Calculated properties

Ir<sub>2</sub>ZnZr (I4/mmm) by LDA -> near-Fermi-level density of states (DOS, window half-width ≈ 0.4 eV) 0.260 states/eV per atom